Calculated properties

We ran DFT (r2SCAN) on Sr<sub>16</sub>Sc<sub>15</sub>GaO<sub>40</sub> (Cm) and found that its net moment per formula unit is 0.00 μB. We ran r²SCANh on RbBi<sub>3</sub>O<sub>4</sub>Br<sub>2</sub> (Amm2) and found that its net moment per formula unit is 0.00 μB.